Computed values

hybrid DFT (HSE06) gives Hf2O(PO4)2 (Cmce) a calculated Eg of 6.7 eV. hybrid DFT (HSE06) gives Ba2FeWO6 (R-3m) a calculated minimum direct band gap of 2.40 eV and a calculated SOC-corrected band gap of 2.26 eV. DFT (r2SCAN) gives Y2Cr4Ga3C3 (C2/c) a density of states at the Fermi energy of 0.38 per eV per atom. AM05 predicts that K2CaGe2S4 (C2/m) has an average electron effective mass of 0.37 m0. DFT (r2SCAN) gives FrLaF4 (Pnma) (absolute temperature 300 K) a median group speed of heat-carrying modes in the direction of best heat conduction of 1.3 km s⁻¹ and a median relaxation time τ of the heat carriers in the direction of maximum thermal conductivity of 5.4 ps. DFT (r2SCAN) gives Pd3Pt7 (C2/m) a calculated SOC-corrected band gap of 0.00 eV. r2SCAN+rVV10 gives perovskite LaScO3 a largest longitudinal-mode acousto-optic figure of merit of 0.45 10⁻¹⁵ s³/kg, a max. Brillouin FOM (n⁷p²/ρv) of 43.8 10⁻⁹ m² s/kg, a dn_avg/dP of 0.91 10⁻³ per GPa and a stress-optical constant C_max of 3.57 per TPa. BEEF-vdW predicts that Mo2TiTe6 (R-3) has an electronic DOS in a window of about ±0.4 eV centered on the Fermi energy of 0.577 states/eV per atom. DFT (r2SCAN) gives MoAlP (I4mm) a resistivity–mean free path product along the worst axis of 129 ×10⁻¹⁶ Ω m². r2SCAN+SOC gives ZrZn2Ge (P4/mmm) a cell volume per atom of 16 A^3/atom. r2SCAN+rVV10 gives Cu2GeTe3(101) deposited on K3Bi(10-10) a shortest film–substrate distance of 2.62 Å and an interface dipole of 2.31 eV. DFT (r2SCAN) gives TaWB2 (Pmc21) a stiffness coefficient c11 of 585 GPa, a stiffness coefficient c12 of 192 GPa, a stiffness coefficient c13 of 220 GPa, a stiffness coefficient c22 of 572 GPa, a stiffness coefficient c23 of 215 GPa and a stiffness coefficient c33 of 552 GPa. r2SCAN with independent particles and r2SCAN+rVV10's gap, at long wavelengths gives orthorhombic Ca2Ge (gap: own, wavelength: 589, thickness: 500) a long-wavelength refractive index (IPA) of 3.67 and an IPA birefringence Δn(0) in the static limit of 0.128. r2SCAN shifted to the HSE06 gap predicts that RaAl2As2O7 (R32) has a long-wavelength index of refraction of 1.71, a high-frequency dielectric constant ε∞ of 2.94, a refractive index n (λ = 589 nm) of 1.74, a birefringence Δn at long wavelengths of 0.059, a birefringence at 589 nm of 0.065 and a Vd of 40. hybrid DFT (HSE06) gives SiS2 (P21/c) a calculated Eg of 4.1 eV. r2SCAN+U+rVV10 gives Ni3Fe2(SeO3)6·2H2O (P-1) an E_exf of 38.66 meV/Å².